Calculated properties

1T-TiTe₂, +0.5% axial strain in the [11̄00] direction / HSE06+D3(BJ) / lowest optical phonon at the zone centre (negative if imaginary) 113.4 cm⁻¹
CuCaCsH₄ in No. 11 / r²SCAN / shear modulus 12.9 GPa / Young's modulus 32.9 GPa / Poisson ratio 0.27 / density 3.49 g/cm³ / hydrostatic bulk modulus 23.7 GPa / universal anisotropy index 1.3
BaGa2UBr8 in P2/m / r²SCAN+U / calculated band gap 1.25 eV
InV₅ in No. 65 / r²SCAN / log moment slope with log volume 3.18 / hydrostatic bulk modulus 132 GPa
MnBaCl₅ in No. 9 / r²SCAN+U+rVV10 / energy above hull 12 meV/atom / density 3.54 g/cm³
VNaCs₂O₄ in No. 11 / r²SCAN / electrons per atom (filled shells, Cs 5p) 5.9 / band centre from the valence band top (filled shells, Cs 5p) -6.71 eV / electrons per atom (filled shells, V 3d) 3.0 / band centre from the valence band top (filled shells, V 3d) -2.37 eV / electrons per atom (filled shells, O 2p) 5.0 / band centre from the valence band top (filled shells, O 2p) -1.33 eV
face-centered cubic Th(100) contact on tetragonal Sr₄P₂O(001) / r²SCAN+rVV10 with HSE06 band edges (remark: this method failed a lab check: a barrier's change between two metals on one substrate) / electron barrier 0.03 eV / hole barrier 1.88 eV
CaSnTeO6 in P312, at 300 K / r²SCAN / frequency below which heat is carried (50%) 78 cm-1 / frequency below which heat is carried (90%) 177 cm-1
Fe₅B₂Ge in No. 140 / r²SCAN / volume 10.3 Å³ per atom
monoclinic TiO in C2/m, at 600 K / r²SCAN+U / frequency below which heat is carried (50%) 111 cm-1 / frequency below which heat is carried (90%) 231 cm-1
GaAgCl₅ in No. 15 / r²SCAN+rVV10 / field gradient Vzz (Ag) -5.79 ×10²¹ V/m² / field gradient's asymmetry (Ag) 0.21 / field gradient Vzz (Ga) -4.54 ×10²¹ V/m² / field gradient's asymmetry (Ga) 0.39 / quadrupole coupling size (Ga) 18.8 MHz / highest NQR line (Ga) 9.62 MHz
ordered ZrSnS₃.₅Se₀.₅ in No. 6, 2D sheet, 2-layer / rVV10 / cleavage energy 0.38 J/m²
Al₂MgSe₄ in No. 166, Al vacancy defect (VAl) / r²SCAN+rVV10 with HSE06 band edges (remark: further charges may be stable) / unpaired electrons (charge +1) 0.00 / unpaired electrons (charge -1) 0.00 / unpaired electrons (charge -2) 1 / unpaired electrons (charge -3) 0.00
DyCd in Pm-3m / PBEsol / volume 25.7 Å³ per atom
cubic LaPt₂(100) contact on cubic Cu₃TaSe₄(100) / r²SCAN+rVV10 with HSE06 band edges (remark: this method failed a lab check: a barrier's change between two metals on one substrate) / electron barrier 0.47 eV / hole barrier 1.92 eV
BaLiPO₄ in No. 159, holes in the valence band / r²SCAN with spin–orbit coupling / highest power factor over relaxation time (300 K) 13 ×10¹⁰ W/(m K² s) / highest power factor over relaxation time (600 K) 21 ×10¹⁰ W/(m K² s)
amorphous Ge₂₅Te₂₇Se₄₈ (at.%) / r²SCAN+rVV10 (remark: a learned potential made the glass) / harmonic heat capacity (500 K) 0.270 J/(g K) / harmonic heat capacity (600 K) 0.272 J/(g K)
MnYSrSe₄ in No. 11 / r²SCAN+rVV10 shifted to the HSE06 gap / refractive index at 589 nm (along b) 1.07 / refractive index at 589 nm (perpendicular to the ab plane) 2.81 / refractive index at 589 nm (along a) 3.10
Ta₃HfC₄ in No. 65 / PBEsol / lowest optical phonon at the zone centre (negative if imaginary) 93.08 cm⁻¹ / electron-phonon coupling constant λ 0.616 / electrons' mean free path at 300 K 5.607 nm
GaAlTeO6 in P42nm / r²SCAN / highest phonon frequency 828 cm-1 / highest longitudinal phonon frequency at gamma 824 cm-1 / mean phonon frequency 444 cm-1 / Debye temperature of the mean phonon frequency 852 K / widest phonon gap 13 cm-1 / zero point energy 82.6 meV/atom
zinc blende BePo in No. 216, (110) facet, 6.2 Å thick film / HSE06 / surface energy 0.36 J/m²
La₄Ge₂C in No. 64 / r²SCAN / states at the Fermi level 0.077 per eV per atom
Ga₄MnZnSe₈ in No. 81 / r²SCAN+rVV10 / Neel temperature 17 K / mean field temperature 28 K / Curie Weiss temperature -37 K / magnon bandwidth 3.4 meV
SrCo₂P₂O₈ in No. 2 / r²SCAN+U / electrons per atom (filled shells, Co 3d) 7.2 / band centre from the valence band top (filled shells, Co 3d) -2.44 eV / electrons per atom (filled shells, P 3p) 1.0 / band centre from the valence band top (filled shells, P 3p) -5.58 eV / electrons per atom (filled shells, O 2p) 5.1 / band centre from the valence band top (filled shells, O 2p) -3.41 eV
Sc₂O₂S in No. 194, S vacancy defect (VS) / r²SCAN with HSE06 band edges (remark: further charges may be stable) / emission width at 300 K (hole capture at charge +1) 0.51 eV
SnZnAg₂TeSe₃ in No. 8 / r²SCAN+rVV10 / density 5.83 g/cm³ / energy above competing phases 62 meV/atom / cohesive energy 3.10 eV/atom / states at Fermi level 0.00 per eV per atom
In₂O₃ in No. 160 / r²SCAN / mean electron mass 0.18 electron masses [experiment: In2O3 (cubic, Ia-3): electron mass = 0.3 m_e]
W₆Ti₇O₃₀ in No. 1 / r²SCAN+U / net spin moment (with spin-orbit coupling) 0.49 μB per formula unit
EuGa2Se4 in Fddd / optB88-vdW / energy of formation -1.05 eV per atom
amorphous Si55La36Mg9 oxide / r²SCAN+rVV10 (remark: a learned potential made the glass; this method failed its lab check; its conductivities tend to be low) / Allen-Feldman thermal conductivity (100 K) 0.358 W/(m K) / Allen-Feldman thermal conductivity (150 K) 0.474 W/(m K) / Allen-Feldman thermal conductivity (200 K) 0.552 W/(m K) / Allen-Feldman thermal conductivity (250 K) 0.608 W/(m K) / Allen-Feldman thermal conductivity (400 K) 0.703 W/(m K) / Allen-Feldman thermal conductivity (500 K) 0.736 W/(m K)
NbCrF₆ in No. 2 / r²SCAN with spin–orbit coupling / magnetic anisotropy constant 0.51 MJ/m³ / magnetic anisotropy energy 0.18 meV per magnetic atom
Au₃NiHf₂ in No. 99 / r²SCAN / interband ε2 (3 eV) 20 / interband ε2 (5 eV) 11